According to Stillinger-Weber (force field), Zn2Cd2SeS2Te (Cm, #8) has a B0 of 68 GPa.